Calculated properties

| crystal | symmetry | functional | remark | result |
|---|---|---|---|---|
| ordered W0.5Mo0.5 | P2/m | EAM (force field) | - | volume of the conventional unit cell 94.79 Å³; number of atoms in the cell 6 |
| Ta5C3P2 | R-3m | r2SCAN meta-GGA | - | volume of the conventional unit cell (hexagonal axes) 387.0 Å³; number of atoms in the cell 30 |
| Mo5Al2C2N | R-3m | PET-OMAD-S (machine-learned potential) | - | volume of the conventional unit cell (hexagonal axes, 30 atoms) 370.2 Å³ |
| Sm2SnS5 | Pbam | r2SCAN meta-GGA | - | volume of the conventional unit cell (16 atoms) 346.2 Å³; volume per atom 21.64 Å³ |
| KMn2O4 | C2/m | r2SCAN+U | - | volume of the conventional unit cell (Z = 4) 381.4 Å³; volume per atom 13.62 Å³ |
| CuSc3P2Te2 | P-4m2 | PET-OMat-S+D3(BJ) (machine-learned potential) | doubtful: it relaxed to a cell whose proportions differ from the given one's by over 8% | volume of the conventional unit cell 194.4 Å³; number of formula units Z 1 |
| Pd6Pt2GeSi7 | Pm | PET-MAD-S 1.6 (machine-learned potential) | - | volume of the conventional unit cell (16 atoms) 239.8 Å³; volume per atom 14.99 Å³ |
| Pt2Ni2SiGe3 | Pm | PET-OMat-S (machine-learned potential) | - | volume of the conventional unit cell 120.3 Å³; number of formula units Z 1 |
| Ti4Se7Te | P3m1 | r2SCAN+D3(BJ) | - | volume of the conventional unit cell 269.4 Å³; number of formula units Z 1; volume per atom 22.45 Å³ |
| TiTa2Nb3C3 | R3 | r2SCAN meta-GGA | - | volume of the conventional unit cell (hexagonal axes) 373.3 Å³; number of atoms in the cell 27; volume per atom 13.83 Å³ |
| LaAgO2 | R-3m | r2SCANh | - | volume of the conventional unit cell (hexagonal axes, 12 atoms) 232.7 Å³ |
| PbSi3CGe3 | Pmm2 | DFT-LDA | - | volume of the conventional unit cell 158.4 Å³; number of formula units Z 1 |